First-principles data

According to r2SCAN+rVV10, BaTe3 (space group #113) (remark: without LO-TO splitting) has a highest zone-center phonon of 166 cm⁻¹.
According to DFT (r2SCAN), ReK2H9 (space group #189) (remark: signs depend on the cell's orientation) has a Pockels coefficient (r11) of 0.88 pm/V.